At the r2SCAN shifted to the HSE06 gap level, ScTa(PO4)2(SO4) in Cc shows a direct-transition absorption onset at α = 1 × 10⁴ cm⁻¹ of 5.21 eV, a theoretical excess of the optical onset over the energy gap of 0.28 eV, a direct-transition absorption onset at α = 10 × 10⁴ cm⁻¹ of 5.36 eV, an α_dir(589 nm) of 0.00 per μm and a photovoltaic efficiency limit of a 0.5 μm film from direct optical transitions of 0.0 %.